| formula | space group | case | functional | remark | surface energy [J/m2] |
|---|---|---|---|---|---|
| Zn₂FeCr₃O₈ | R-3m | (02-21) facet | r2SCAN meta-GGA | may be polar | 1.7 |
| HfAsP | P4/nmm | (100) surface, 10.7 Å film | HISS | doubtful: it includes the strain energy of another functional's geometry | 1.5 |
| ZrGeTe₃ | Pnma | (103) facet | r2SCAN meta-GGA | - | 0.1 |
| Hf2Zr3N4 | C2/m | (101) surface | r2SCAN meta-GGA | - | 1.6 |
| ScAuGe | P6₃mc | (11-23) facet | r2SCAN meta-GGA | - | 1.4 |
| Na₂Ga₂GeS₆ | Fdd2 | (130) facet | r2SCAN+rVV10 | perhaps lowered by a distortion | 0.7 |
| Ag₂Mn₄GeTe₃ | P-4m2 | (102) facet | r2SCAN+rVV10 | perhaps lowered by a distortion | 0.5 |
| K₂LiAlP₂ | Ibam | (101) facet, terminated by KP over LiAl | r2SCAN meta-GGA | - | 0.6 |